DFT results

At the DFT (r2SCAN) level, LuFe2BC in Cmcm shows a unit cell volume (20 atoms) of 226.8 Å³.

According to DFT (LDA), In4P2NSb in R3m has a conventional cell volume (hexagonal axes) of 582.1 Å³ and a number of atoms in the cell of 24.

At the MS2 level, ScZrRh2 in Fm-3m shows a volume of the conventional unit cell (16 atoms) of 273.9 Å³.

According to DFT-PBE, wurtzite aluminum arsenide has a unit-cell volume of 94.43 Å³ and a number of atoms in the cell of 4.

At the hybrid DFT (HSE06) level, Sr2ZnTe2F2 in P-4m2 shows a cell volume of 169.5 Å³, a number of formula units Z of 1 and a volume per atom of 24.22 Å³.

At the AM05 level, ruthenium (Ru) in Fm-3m shows a cell volume V of 53.18 Å³ and a number of atoms in the cell of 4.

According to revPBE+D3, europium diselenide (EuSe2) in I4/mcm has a cell volume (Z = 4) of 294.1 Å³.

At the r2SCAN+rVV10 level, NaSiAsS in Amm2 shows a volume of the unit cell (8 atoms) of 171.5 Å³ and a volume per atom of 21.44 Å³.

At the DFT (r2SCAN) level, Bi6OsO12 in R-3 shows a unit cell volume (hexagonal axes) of 868.7 Å³, a number of atoms in the cell of 57 and a volume per atom of 15.24 Å³.

At the DFT (r2SCAN) level, Ra4SnBi in I4mm shows a unit cell volume of 601.4 Å³ and a number of atoms in the cell of 12.

According to DFT (r2SCAN), Mn4Al in I4/m has a unit cell volume of 110.2 Å³ and a number of formula units Z of 2.

According to HSE06+D3, fluorite-type strontium chloride in Fm-3m has a cell volume V of 328.8 Å³ and a number of atoms in the cell of 12.

According to DFT (r2SCAN), KFe2Ni in Cmcm has a cell volume V of 390.1 Å³, a number of atoms in the cell of 16 and a volume per atom of 24.38 Å³.

According to MACE-MPA-0+D3(BJ) (machine-learned potential), CaC2N2Se2 in C2/c has a cell volume (28 atoms) of 533.7 Å³.

At the DFT (LDA) level, Bi2OS2 in P4/nmm shows a volume of the conventional unit cell (10 atoms) of 211.6 Å³.

At the DFT (r2SCAN) level, gallium(III) telluride (Ga2Te3) in I4_1md shows a volume of the conventional unit cell of 710.2 Å³ and a number of atoms in the cell of 20.

At the DFT-PBEsol level, HfTaGaC in P-3m1 shows a unit-cell volume of 119.2 Å³, a number of atoms in the cell of 8 and a volume per atom of 14.89 Å³.

According to DFT (r2SCAN), HfAu2 in I4/mmm has a cell volume V (Z = 2) of 109.6 Å³.

At the vdW-DF-C09 level, Ruddlesden-Popper Sr2SnO4 in I4/mmm shows a unit cell volume of 211.2 Å³, a number of formula units Z of 2 and a volume per atom of 15.09 Å³.

According to SevenNet-0 (machine-learned potential), ordered SnSe0.75S0.25 in Pm-3m has a unit cell volume of 216.9 Å³ and a number of atoms in the cell of 8.

At the MACE-MPA-0 (machine-learned potential) level, Ti2V2Mn in I4/mmm shows a volume of the conventional unit cell (10 atoms) of 139.6 Å³.

According to SevenNet-0 (machine-learned potential), LiNiP2O7 in C2 has a unit cell volume (22 atoms) of 241.7 Å³.

According to DFT (r2SCAN), ScVN in P4/nmm has a unit cell volume of 74.94 Å³ and a number of atoms in the cell of 6.

At the MACE-MPA-0 (machine-learned potential) level, SrBi2HfS5O in P1 shows a unit-cell volume of 256.3 Å³, a number of atoms in the cell of 10 and a volume per atom of 25.63 Å³.

According to revPBE, hafnium oxide (HfO2) in P4_2/nmc has a volume of the conventional unit cell of 69.22 Å³ and a number of formula units Z of 2.

At the HISS level, TaNbMo4 in P-3m1 shows a volume of the unit cell of 96.25 Å³ and a number of atoms in the cell of 6.

At the GAM level, Ge2SnTe4 in C2/m shows a cell volume of 496.6 Å³, a number of formula units Z of 2 and a volume per atom of 35.47 Å³.

At the r2SCANh level, chalcopyrite zinc silicon arsenide shows a unit cell volume (16 atoms) of 341.9 Å³ and a volume per atom of 21.37 Å³.

At the DFT (r2SCAN) level, HfNb3Co8Ru4 in Pm-3m (remark: doubtful) shows a conventional cell volume of 221.3 Å³, a number of atoms in the cell of 16 and a volume per atom of 13.83 Å³.

At the DFT-PBEsol level, KNaBa2Br6 in R3 shows a unit cell volume (hexagonal axes) of 1149 Å³, a number of formula units Z of 3 and a volume per atom of 38.30 Å³.

At the PET-OMat-S (machine-learned potential) level, Ga2Al2P3As in Pmm2 shows a conventional cell volume of 172.2 Å³, a number of formula units Z of 1 and a volume per atom of 21.53 Å³.

According to DFT-PBE, Pt10In2CTe in Pmmm has a unit cell volume of 233.6 Å³ and a number of formula units Z of 1.